compound; space group; system; theory; remark; result
Mg3AgIn2; P4/mmm; -; r²SCAN; -; ρλ figure of merit along the worst transport axis 10.1 ×10⁻¹⁶ Ω m²
CaLaIrO6; P-31c; -; r²SCAN; -; "ratio of bulk modulus to shear modulus 2.65; longitudinal sound velocity 5.29 km/s; v_t 2.65 km/s; mean sound speed 2.97 km/s; Debye temperature θ_D 362 K; minimum lattice contribution to the thermal conductivity 0.99 W/(m K)"
CsScGe2Br8; No. 147; -; r2SCAN+rVV10; -; "hull distance 34 meV/atom; E_coh 3.35 eV/atom; calculated density 4.14 g/cm³"
Zr3SnGe3; No. 71; NSP calculation; r²SCAN; -; volume 20.8 Å³/atom
V4SiAs2; No. 140; -; r²SCAN; -; D(E_F) 0.60 per eV per atom
YMgCuP2; No. 156; 300 K; r²SCAN; -; "phonon frequency below which 50% of the heat is carried 64 cm^-1; phonon frequency below which 90% of the heat is carried 180 cm^-1"
NiAl2S4; No. 12; -; optB86b-vdW; -; largest single-site spin moment (m_max) 1.195 Bohr magnetons
C15 HfV2; -; -; PET-OMat-S (machine-learned potential); without LO-TO splitting; maximum zone-center phonon frequency (no LO-TO splitting) 255 cm^-1
NiCu2Al2; No. 15; -; r²SCAN; -; "Ni-site V_zz 2.78 ×10²¹ V/m²; electric field gradient asymmetry η at the nickel nucleus 0.11; absolute value of the nuclear quadrupole coupling constant of nickel 10.9 MHz; highest nuclear quadrupole resonance frequency of nickel 5.45 MHz; Cu-site V_zz 2.22 ×10²¹ V/m²; electric field gradient asymmetry η at the copper nucleus 0.64"
Zr6ZnP2; No. 189; -; HSE; doubtful: it includes the strain energy of another functional's geometry; ΔH_f -0.83 eV/atom
KAuPaTe4; No. 11; -; r2SCAN+rVV10; -; D(E_F) 0.22 per eV per atom
Ti2CrPd; P4/mmm; -; r²SCAN; -; "spectral position of the reflectivity minimum 520 nm; reflectivity at the dip 51 %"